- CdTe, doped with 10^16.65 cm⁻³ Na, grown at 800 °C with anion share 0.2: r²SCAN log₁₀ of the valence-band hole concentration in cm⁻³ 16.88, acceptor transition level relative to the VBM 0.0498 eV, log10 of the compensating charge concentration in cm⁻³ 16.23, supersaturation expressed as a chemical potential difference -0.594 eV
- AlLi2BS4 (I-4): r²SCAN mass per unit volume 2.15 g cm⁻³, formation energy ΔEcp relative to the most competing phases 28 meV per atom, crystal binding energy relative to isolated atoms 4.26 eV atom⁻¹